Cs₃O₄P (Pnma)
functional: r2SCAN
volume of the unit cell: 708.2 Å³
number of formula units Z: 4
volume per atom: 22.13 Å³

NSe2 (Im-3)
functional: PBEsol+D3(BJ)
cell volume: 703.1 Å³
number of formula units Z: 12

gallium molybdenum oxide (Ga₆MoO₁₂) (R3̄)
functional: r2SCAN
unit-cell volume (hexagonal axes, Z = 3): 564.9 Å³
volume per atom: 9.910 Å³

iridium nickel silicide (IrNi₃Si₂) (P3̄m1)
functional: SevenNet-0 (machine-learned potential)
unit cell volume (Z = 1): 70.27 Å³

LuO₇ScSi₂ (C2/c)
functional: PBEsol
unit cell volume: 530.0 Å³
number of atoms in the cell: 44

C₂NTi₄ (C2/m)
functional: r2SCAN
volume of the conventional unit cell (Z = 2): 158.3 Å³

α-GeTe (R3m)
functional: PBEsol
unit cell volume (hexagonal axes, 6 atoms): 157.4 Å³

As₃SbTh₃ (P4/nmm)
functional: r2SCAN+rVV10
unit cell volume (Z = 2): 376.5 Å³

potassium neodymium telluride (KNd₃Te₄) (R3̄m)
functional: r2SCAN+rVV10
cell volume V (hexagonal axes): 817.7 Å³
number of atoms in the cell: 24

Co2Fe3Ni3 (P4mm)
functional: MEAM (force field)
unit-cell volume (Z = 1): 90.83 Å³

In₂NSb (P4̄m2)
functional: LDA
unit-cell volume: 183.6 Å³
number of atoms in the cell: 8

LuZr4In (Cmmm)
functional: HSE06
unit cell volume: 290.3 Å³
number of atoms in the cell: 12

AsLi₂NaS₄ (Pmn2₁)
functional: r2SCAN
conventional cell volume (16 atoms): 348.6 Å³

CeNPZn (R3̄m)
functional: r2SCAN
unit cell volume (hexagonal axes): 413.0 Å³
number of formula units Z: 6

C₁₆H₁₄N₄O₂ (P1̄)
functional: r2SCAN+rVV10
unit cell volume (72 atoms): 671.8 Å³

BLiO₂ (P2₁/c)
functional: PBE
cell volume (Z = 4): 158.2 Å³